First-principles data

At the HSE06 level, SrZnSbH (space group P3m1) shows an E_form of -0.71 eV/atom. At the PBEsol on HSE06 bands + SOC level, 3C-silicon carbide (space group F-43m) ((110) plane strained biaxially by +3%) shows a directionally averaged electron mobility at 300 K of 1720 cm² V⁻¹ s⁻¹, a mean μ_e in the strained plane at 300 K of 1802 cm² V⁻¹ s⁻¹, a μ_e at 300 K (⊥ strained plane) of 1557 cm² V⁻¹ s⁻¹, a directionally averaged hole mobility at 300 K of 385.2 cm² V⁻¹ s⁻¹, a μ_p (∥ strained plane, avg., 300 K) of 165.9 cm² V⁻¹ s⁻¹ and a hole drift mobility perpendicular to the plane of strain (T = 300 K) of 823.8 cm² V⁻¹ s⁻¹. When unstrained SiC (3C, F-43m) is measured, the electron mobility is 1000 cm²/(V s) (300 K, Hall mobility) and the hole mobility is 0.004 m²/(V s) (300 K).